First-principles data

orthorhombic TaW₅ (Cmmm) by vdW-DF3-opt1 -> cell volume V 192.5 Å³, number of atoms in the cell 12
Cu2AsO5 (Cmcm) by r2SCAN -> conventional cell volume 342.4 Å³, number of formula units Z 4
orthorhombic NbMoN₃ (Cmcm) by r2SCAN -> volume of the conventional unit cell (20 atoms) 227.0 Å³
Heusler Ni₂MnSn by rVV10 -> volume of the unit cell (16 atoms) 225.0 Å³, volume per atom 14.06 Å³
orthorhombic CsGaOSe (Pmm2) by PBE -> unit cell volume (Z = 1) 106.8 Å³
monoclinic BaMg₂Si₂O₇ (C2/c) by r2SCAN -> unit cell volume 1264 Å³, number of atoms in the cell 96
rhombohedral CuSi₃ (R-3m) by r2SCAN -> unit-cell volume (hexagonal axes) 1694 Å³, number of atoms in the cell 96
NaScCdCl6 (P3) by r2SCAN -> unit cell volume (Z = 1) 197.2 Å³
TiSiS4 (P-4m2) by SevenNet-l3i5+D3(BJ) (machine-learned potential) -> volume of the unit cell (6 atoms) 131.5 Å³
monoclinic PdGeS₃ (C2/m) by r²SCAN+rVV10 -> unit-cell volume 427.6 Å³, number of atoms in the cell 20
L21 Zr₂TiAl by r2SCAN -> volume of the conventional unit cell (16 atoms) 322.1 Å³, volume per atom 20.13 Å³
rhombohedral CdScRe₃N₆ (R3) by PBE -> cell volume V (hexagonal axes) 383.5 Å³, number of formula units Z 3
CePtAl (Pnma) by r2SCAN -> unit-cell volume 251.3 Å³, number of formula units Z 4, volume per atom 20.94 Å³
tetragonal SrPt₂Cd₂ (P4/mmm) by r2SCAN -> unit cell volume (Z = 1) 113.1 Å³
tetragonal CeFeCoP₂ (I-4m2) by PET-OMat-S (machine-learned potential) -> conventional cell volume (Z = 2) 149.3 Å³
CuPt-ordered GaAlAs₂ (R3m) by GFN1-xTB (tight binding) -> unit-cell volume (hexagonal axes) 273.8 Å³, number of formula units Z 3
Hg2Ni3O8 (C2/m) by r²SCAN+U -> volume of the conventional unit cell (26 atoms) 289.4 Å³
trigonal CuHf₄S₈ (P3m1) by r2SCAN -> cell volume 276.1 Å³, number of formula units Z 1
Na3ZnYSe4 (P-43m) by PBE -> cell volume (Z = 1) 256.3 Å³, volume per atom 28.48 Å³
GaSb by revPBE -> unit-cell volume (Z = 4) 245.2 Å³, volume per atom 30.65 Å³
In3Al2P2As3 (R3m) by SevenNet-l3i5+D3(BJ) (machine-learned potential) -> volume of the unit cell (hexagonal axes) 752.4 Å³, number of atoms in the cell 30, volume per atom 25.08 Å³
Ta3Ni4Ga5 (P-43m) by r²SCAN+rVV10 -> unit-cell volume (12 atoms) 184.1 Å³
orthorhombic AgZr₂ (Fmmm) by PBE -> unit cell volume (12 atoms) 257.9 Å³, volume per atom 21.49 Å³
CdSb4Te7 (P-3m1) by r²SCAN+D4 -> cell volume V 386.5 Å³, number of atoms in the cell 12